With DFT (r2SCAN), we obtain for AlCd/a-HfO₂ (remark: a learned potential made the glass) a vacuum WF of the gate electrode with the dielectric removed of 4.126 eV and a work of separation W_sep without relaxation of 1.548 J m-2. Calculations on orthorhombic cobalt diselenide (CoSe₂) in Pnnm, #58 (at the lattice parameters of CoTe₂) with DFT-PBEsol yield a spin polarization around the Fermi energy of 9.22 % and a largest single-site spin moment (m_max) of 0.924 μB. Calculations on Cu3Zn7 in C2/m with DFT (r2SCAN) yield a modulus of rigidity of 39.1 GPa, an E-modulus of 106 GPa, a negative ratio of transverse to axial strain of 0.35, a density of 8.31 g/cm³, a K of 120 GPa and an elastic anisotropy (universal index) of 5.7. Calculations on L-SbOF in Pnma with r2SCAN+rVV10 yield a stiffness coefficient c44 of 18.6 GPa, a stiffness coefficient c55 of 16.2 GPa and a stiffness coefficient c66 of 19.6 GPa. Calculations on trigonal Ba-Sr-Ca compound BaSr₈Ca₃ in P-31m, #162 with DFT (r2SCAN) yield a plasma frequency of 1.76 eV, a root-mean-square Fermi velocity of 2.64 ×10⁵ m/s, a ρ0λ product of 50.2 ×10⁻¹⁶ Ω m², a lowest plasma frequency ωp of 1.75 eV, a largest principal plasma frequency of 1.76 eV and a resistivity × MFP along the best axis of 47.7 ×10⁻¹⁶ Ω m². Calculations on a WSSe/ZrSe₂ heterobilayer with r2SCAN+rVV10 with HSE06 band edges yield a CBO (WSSe − ZrSe₂) of 1.537 eV. Calculations on UNCl in C2/m with r2SCAN+rVV10 yield an E_form of -2.03 eV/atom. With r2SCAN with HSE06 band edges, we obtain for N on O's site in Bi2Te2O5(TeO3)2 in P21/c (site 4e at 0.37 0.52 0.04, in the growth that favours it most) a ΔHf (EF = E_VBM + Eg/2) of 2.88 eV. With DFT-PBEsol, we obtain for the tetragonal iridium platinum phosphide Ir₃PtP₂ (110) surface in I4₁md, #109 a surface energy γ of 1.88 J m-2. With r2SCAN+U shifted to the HSE06 gap, we obtain for perovskite TlCrO₃ a theoretical optical absorption onset relative to Eg of 0.69 eV, an E_onset (direct absorption, α = 10/μm) of 2.94 eV, an α_dir(589 nm) of 1.1 per μm and a η_max of an ideal 0.5 μm thick solar cell (direct transitions only) of 14.7 %. With DFT-PBEsol, we obtain for rhombohedral magnesium gold nitride Mg₂AuN in R-3m, #166 a lowest q = 0 optical phonon frequency ν_opt (minus sign if imaginary) of 71.77 cm⁻¹. Calculations on H as an interstitial at the interface of NiSi0.5Ge0.5(10-1) on Si0.5Ge0.5(111) (1.88×10¹⁴ per cm²) with DFT (r2SCAN) (remark: the Fermi level reaches a band edge; an idealized interface; this method failed its lab check) yield an n-type SBH of 0.56 eV and a barrier height for hole injection from the contact of 0.04 eV. With DFT (r2SCAN), we obtain for triclinic sodium lutetium fluoride Na₂LuF₆ in P1, #1 an effective mass of holes in a direction inclined at 11° to [10−1] of 29 m_e. Calculations on In2SbTe in R-3m with DFT (r2SCAN) yield an E_form of -0.25 eV/atom. Calculations on monoclinic lanthanum ruthenium zinc carbide La₂Ru₂Zn₂C in C2/m, #12 with DFT (r2SCAN) yield a real permittivity ε′ at 633 nm of 1.7 and an optical dielectric constant (imaginary part, 633 nm) of 20. With DFT-PBEsol, we obtain for the (101) surface of Ti4IrRh in P4/mmm (8.7 Å film) a density of states within about 0.2 eV of the Fermi energy of 0.864 states/eV per atom.